Calculated properties

r²SCAN+rVV10 predicts that CrIn2Te4 (P-3m1) (temp. 300 K) has a median heat-carrier MFP of 33 nm, a thermal-conductivity-weighted median phonon group velocity of 1.4 km/s and a median relaxation time of heat-carrying phonons of 21 ps. r2SCAN gives MgHgO2 (R-3m) (at 600 K) a median heat-carrier MFP of 17 nm, a thermal-conductivity-weighted median phonon group velocity of 3.9 km/s and a median relaxation time of heat-carrying phonons of 5.7 ps. r²SCAN+rVV10 gives Ge2TeS2 (Cc) (at 300 K) a median heat-carrier MFP of 12 nm, a thermal-conductivity-weighted median phonon group velocity of 1.3 km/s and a median relaxation time of heat-carrying phonons of 8.2 ps. r²SCAN+U gives CuFeAlO4 (P4122) (at 300 K) a median heat-carrier MFP of 38 nm, a thermal-conductivity-weighted median phonon group velocity of 3.7 km/s and a median relaxation time of heat-carrying phonons of 9.3 ps. r²SCAN+U gives CrMnLaSr3O8 (Amm2) (temp. 300 K) a median heat-carrier MFP of 55 nm, a thermal-conductivity-weighted median phonon group velocity of 3.5 km/s and a median relaxation time of heat-carrying phonons of 13 ps. r2SCAN gives Cu2Mg2Sr3P4 (P-3m1) (temp. 600 K) a median heat-carrier MFP of 12 nm, a thermal-conductivity-weighted median phonon group velocity of 2.6 km/s and a median relaxation time of heat-carrying phonons of 4.3 ps. r2SCAN gives ScTeO3F (Pnna) (temp. 600 K) a median heat-carrier MFP of 3.0 nm, a thermal-conductivity-weighted median phonon group velocity of 2.2 km/s and a median relaxation time of heat-carrying phonons of 1.5 ps. r²SCAN+rVV10 predicts that SnBSe3 (P1) (temp. 300 K) has a median heat-carrier MFP of 36 nm, a thermal-conductivity-weighted median phonon group velocity of 1.9 km/s and a median relaxation time of heat-carrying phonons of 18 ps. r²SCAN+rVV10 predicts that GeP (R3m) (temp. 600 K) has a median heat-carrier MFP of 73 nm, a thermal-conductivity-weighted median phonon group velocity of 2.9 km/s and a median relaxation time of heat-carrying phonons of 23 ps. r2SCAN predicts that VTiCrSe4 (Cm) (temp. 600 K) has a median heat-carrier MFP of 17 nm, a thermal-conductivity-weighted median phonon group velocity of 2.5 km/s and a median relaxation time of heat-carrying phonons of 6.4 ps. r2SCAN gives Sn2TiBa3O9 (P-3m1) (temp. 300 K) a median heat-carrier MFP of 49 nm, a thermal-conductivity-weighted median phonon group velocity of 3.3 km/s and a median relaxation time of heat-carrying phonons of 15 ps. r2SCAN predicts that AgY3SiS7 (P6_3) (temp. 600 K) has a median heat-carrier MFP of 8.5 nm, a thermal-conductivity-weighted median phonon group velocity of 2.5 km/s and a median relaxation time of heat-carrying phonons of 3.4 ps. r²SCAN+U predicts that SrMnO(BO3) (Pnma) (at 600 K) has a median heat-carrier MFP of 9.5 nm, a thermal-conductivity-weighted median phonon group velocity of 2.8 km/s and a median relaxation time of heat-carrying phonons of 2.9 ps. r²SCAN+U predicts that Mn2SiO4 (Pnma) (temp. 600 K) has a median heat-carrier MFP of 8.8 nm, a thermal-conductivity-weighted median phonon group velocity of 3.2 km/s and a median relaxation time of heat-carrying phonons of 2.3 ps. r2SCAN gives LiBeBO3 (P-1) (at 600 K) a median heat-carrier MFP of 23 nm, a thermal-conductivity-weighted median phonon group velocity of 4.5 km/s and a median relaxation time of heat-carrying phonons of 4.1 ps. r2SCAN predicts that BiY3O7 (P-1) (temp. 600 K) has a median heat-carrier MFP of 22 nm, a thermal-conductivity-weighted median phonon group velocity of 3.2 km/s and a median relaxation time of heat-carrying phonons of 5.6 ps.